Calculated properties

| Formula | Space group | Case | Functional | Remark | out-of-plane strain normal to (001) [%] |
|---|---|---|---|---|---|
| zinc-blende ZnS | F4̄3m | under biaxial strain of -1.2% in the (001) plane | DFT (PBEsol) | doubtful | 1.459 |
| Zn2SSe | P-4m2 | -2% biaxial strain in the (001) plane | DFT (PBEsol) | - | 2.392 |
| NbNiAl₂ | I4̄m2 | under biaxial strain of -1.5% in the (001) plane | DFT (PBEsol) | - | 1.779 |
| CaCdSn₂ | P4/mmm | under biaxial strain of +1.2% in the (001) plane | DFT (PBE) | - | -1.004 |
| GaAlP₂ | P4̄m2 | under biaxial strain of +2% in the (001) plane | DFT (PBEsol) | doubtful | -1.984 |
| TiSi₂C₃ | I4̄m2 | under biaxial strain of -1% in the (001) plane | DFT (PBEsol) | - | 0.838 |